Calculated properties

| Compound | Functional | Remark | Ev(bottom layer) - Ev(top layer) [eV] |
|---|---|---|---|
| monolayer In2Se3-tet stacked on monolayer ZrSeS | r2SCAN+rVV10 with HSE06 band edges | this method failed a lab check: barrier for holes | -0.681 |
| InSe on MoS2 | r2SCAN+rVV10 with HSE06 band edges | this method failed a lab check: barrier for holes | 0.203 |